- CsC2 (I4/mmm): DFT (PBEsol) volume of the unit cell (6 atoms) 166.5 Å³
- BaGa2H6 (R3m): r²SCAN+rVV10 volume of the unit cell (hexagonal axes) 429.5 Å³, number of formula units Z 3
- CdAt2 (R-3m): HSE06+D3 volume of the unit cell (hexagonal axes) 358.3 Å³, number of atoms in the cell 9, volume per atom 39.81 Å³
- LuAgO (P4/nmm): HSE06 hybrid DFT volume of the unit cell 107.2 Å³, number of formula units Z 2
- Li2HgSiSeTe3 (P1): PET-OMAD-S (machine-learned potential) volume of the unit cell 457.0 Å³, number of atoms in the cell 16
- Sc4Al3N7 (R-3m): PET-MAD-S 1.6 (machine-learned potential) volume of the unit cell (hexagonal axes, Z = 3) 418.6 Å³
- YTiNi (Pnma): SevenNet-l3i5 (machine-learned potential) (remark: doubtful: it relaxed to a cell whose proportions differ from the given one's by over 8%) volume of the unit cell (12 atoms) 233.0 Å³
- TaFe4Pd (F-43m): r²SCAN+rVV10 volume of the unit cell (24 atoms) 310.6 Å³
- PbSi3C4 (P-43m): PET-OMAD-S (machine-learned potential) volume of the unit cell 95.80 Å³, number of formula units Z 1
- Ta4VMo (P4/mmm): DFT (PBEsol) volume of the unit cell (Z = 1) 98.70 Å³
- Pb2CGe (R3m): DFT (PBE) volume of the unit cell (hexagonal axes, Z = 3) 269.6 Å³, volume per atom 22.47 Å³
- WRh3 (Pm-3m): LAK volume of the unit cell 58.56 Å³, number of atoms in the cell 4
- Ni2GeSi (Pmn21): r2SCAN meta-GGA volume of the unit cell 100.7 Å³, number of formula units Z 2
- SrMgCdN2 (I4mm): r2SCAN meta-GGA volume of the unit cell (Z = 2) 173.6 Å³, volume per atom 17.36 Å³
- SrPdSnGe2 (I4mm): r2SCAN meta-GGA volume of the unit cell (Z = 2) 226.6 Å³, volume per atom 22.66 Å³
- Na4B2O5 (C2/c): DFT (PBE) volume of the unit cell (44 atoms) 519.7 Å³, volume per atom 11.81 Å³
- weberite-type Sm3TaO7 (C2221): r2SCAN meta-GGA volume of the unit cell 621.7 Å³, number of formula units Z 4
- Y3S5 (P63/mmc): r²SCAN+rVV10 volume of the unit cell 407.2 Å³, number of formula units Z 2
- MgCu2O3 (Pmmn): PET-MAD-S 1.6 (machine-learned potential) volume of the unit cell 119.1 Å³, number of formula units Z 2
- Ti2O (Pnnm): HSE12s volume of the unit cell (6 atoms) 70.54 Å³
- Ca6Pb5 (Ibam): r²SCAN+rVV10 volume of the unit cell 1372 Å³, number of formula units Z 4, volume per atom 31.18 Å³
- Heusler MgNi2In: r2SCAN meta-GGA volume of the unit cell 229.0 Å³, number of formula units Z 4, volume per atom 14.31 Å³
- IrCu5Ga2 (Pbam): r2SCAN meta-GGA volume of the unit cell 200.5 Å³, number of atoms in the cell 16
- In3P2As (Pm): GFN1-xTB (tight binding) volume of the unit cell (12 atoms) 324.2 Å³
- α-Sn (Fd-3m): GFN1-xTB (tight binding) volume of the unit cell 275.5 Å³, number of atoms in the cell 8, volume per atom 34.44 Å³
- Ti3ZnN (Cmcm): r2SCAN meta-GGA volume of the unit cell (Z = 4) 270.2 Å³, volume per atom 13.51 Å³
- Cs2V4O9 (P42/m): PBE+U volume of the unit cell 534.6 Å³, number of formula units Z 2
- L21 Ru2VGe: OFR2 volume of the unit cell (16 atoms) 212.0 Å³
- cubic perovskite KMgF3: r2SCAN meta-GGA volume of the unit cell (5 atoms) 62.59 Å³, volume per atom 12.52 Å³
- Ca4ZnO5 (I4/m): revPBE volume of the unit cell (Z = 2) 274.2 Å³
- Sc6P2S (P21/c): r2SCAN meta-GGA volume of the unit cell (Z = 2) 359.5 Å³
- Sc3Si5 (Fdd2): r2SCAN meta-GGA volume of the unit cell 1087 Å³, number of formula units Z 8